DFT results

1. tetragonal scandium vanadium silicide (Sc$_2$V$_3$Si$_4$) (#92): r2SCAN spin polarization P at the Fermi energy -4 %
2. L12 AgPd$_3$: r2SCAN spin polarization P at the Fermi energy -15 %